| crystal | space group | case | functional | lowest q = 0 optical phonon frequency ν_opt (minus sign if imaginary) [cm-1] |
|---|---|---|---|---|
| epsilon-Au₃In | - | - | PET-MAD-S 1.6 (machine-learned potential) | 39.09 |
| ScInSe₂ | P6₃/mmc | -1% equibiaxial strain in (0001) | r2SCAN | 35.63 |